DFT results

| crystal | space group | theory | remark | result |
|---|---|---|---|---|
| BiSbSe₃ | Cc | r2SCAN meta-GGA | doubtful: it relaxed to a cell whose proportions differ from the given one's by over 8% | unit cell volume 619.7 Å³; number of atoms in the cell 20; volume per atom 30.98 Å³ |
| Mg(HCO₂)₂ | P2₁/c | r2SCAN meta-GGA | - | unit cell volume 181.4 Å³; number of formula units Z 2 |